Computed values

* Mn2RuSn [Pmmn]: DFT-r2SCAN volume per atom 15.7 Å3/atom